{"formula": "In2SnO5", "sg": "No. 63", "case": "point defect Fe_Sn, in the growth limit that most favours this defect", "xc": "r²SCAN with HSE06 band edges", "remark": "further charges may be stable", "formation energy with Fermi level at valence band top (charge 0) [eV]": 1.06, "formation energy with Fermi level at valence band top (charge -1) [eV]": 3.22}
{"formula": "Ag4In", "sg": "I4/m", "xc": "r²SCAN", "volume [Å³ per atom]": 18.1}